r2SCAN predicts that MgGeN2 in I-42d (at 300 K) has a lattice thermal conductivity of 67 W/(m K), an isotopically pure lattice thermal conductivity of 75 W/(m K), a lattice thermal conductivity in 100 nm grains of 26 W/(m K), a lattice thermal diffusivity of 28 mm²/s, an isochoric heat capacity of 2.42 MJ/(m³ K) and a heat capacity weighted anharmonic linewidth percent of frequency of 0.37.
r2SCAN predicts that ScAu4In in #12 has a field gradient Vzz (Sc) of 2.22 ×10²¹ V/m², a field gradient's asymmetry (Sc) of 0.26, a quadrupole coupling size (Sc) of 11.8 MHz, a highest NQR line (Sc) of 2.51 MHz, a field gradient Vzz (In) of 6.92 ×10²¹ V/m² and a field gradient's asymmetry (In) of 0.89.
r2SCAN predicts that Y2Mo3Si4 in #14 has a bulk modulus of 164 GPa.
r2SCAN+rVV10 with HSE06 band edges predicts that a ZnF2(100)/perovskite CaSnO3(001) stack has a valence offset (film less substrate) of -1.18 eV and a conduction offset (film less substrate) of 0.762 eV.
evGW@r2SCAN predicts that RbLaSe2 in R-3m has a calculated band gap of 3.9 eV.
r2SCAN predicts that KH2PO2 in C2/c (remark: without LO-TO splitting) has a top optical phonon of 2366 cm⁻¹.
PBEsol gives the PdNiIn2Bi (11-20) surface in #156 (4.5 Å thick layer) a surface energy of 0.7 J/m².
r2SCAN gives LaMnN3 in #2 an elastic constant (C11) of 226 GPa, an elastic constant (C12) of 62.2 GPa, an elastic constant (C13) of 91.7 GPa, an elastic constant (C22) of 176 GPa, an elastic constant (C23) of 55.6 GPa and an elastic constant (C33) of 202 GPa.
r2SCAN predicts that Ba3Lu2OsO9 in #164 has a field gradient's asymmetry (Lu) of 0.00 and a quadrupole coupling size (Lu) of 12.0 MHz.
GFN1-xTB (tight binding) gives lead diselenide (PbSe2) in #140 (uniaxial [100] strain of +0.75%) a volume of 23 Å³ per atom.
r2SCAN+rVV10 gives the BaSiSe3 (20-1) surface in #12 a surface energy of 0.4 J/m².
r2SCAN gives TiAl2 in Cmmm a shear modulus of 90 GPa and a Young's modulus of 215 GPa.
r2SCAN + SOC gives electrons in HgGa2Se2 in R-3m a highest power factor over relaxation time (with a coefficient of at least 100 microvolt per K, 300 K) of 11 ×10¹⁰ W/(m K² s) and a highest power factor over relaxation time (with a coefficient of at least 100 microvolt per K, 600 K) of 36 ×10¹⁰ W/(m K² s).
r2SCAN predicts that Ba2CuAmO6 in #139 has an electron mass (in the ab plane) of 5.3 m_e.
r2SCAN+rVV10 with HSE06 band edges predicts that a LiBr(110)/BaAgSb(0001) stack has a valence offset (film less substrate) of -5.84 eV and a conduction offset (film less substrate) of -0.0644 eV.
r2SCAN+rVV10 gives LiPb2Br6 in #58 a resistivity times mean free path along worst axis of 90.2 ×10⁻¹⁶ Ω m².
r2SCAN+U predicts that Li2CoGeO4 in Pc has a largest atomic moment of 2.50 μB, a magnetisation of 0.00 T and a lead of parallel spins over the best other order of -2 meV per magnetic atom.
HSE06 predicts that CoBr2·2H2O in #12 has an electronic permittivity of 3.13, a refractive index of 1.77, a birefringence of 0.139, a reflectance below the gap of 0.077 and an electronic polarisability of 12.1 Å³ per formula unit.
r2SCAN gives Ni2Pd3Pt2 in #12 a magnetisation of 0.44 T and a spin polarisation at Fermi level of -44 %.
HSE06 predicts that C6H14Cl2MnN2O4 in #4 has a calculated band gap of 5.1 eV.
WC gives PdCu2Si in I-4m2 (remark: doubtful: it includes the strain energy of another functional's geometry) an energy of formation of -0.3 eV per atom.
r2SCAN predicts that MnRh3Ga4 in #123 has a bulk modulus of 162 GPa.
r2SCAN with HSE06 band edges predicts that a vacant S site in olivine-type Mg2SnS4 (defect on 8d at 0.17, 0.5, 0.24, under the growth conditions where it forms most easily) (remark: further charges may be stable) has a formation energy with Fermi level at valence band top (charge +2) of -0.90 eV, a formation energy with Fermi level at valence band top (charge +1) of 0.22 eV and a formation energy with Fermi level at valence band top (charge 0) of 1.24 eV.
r2SCAN gives ordered K0.5Li0.5C in #59 a calculated band gap of 4.2 eV.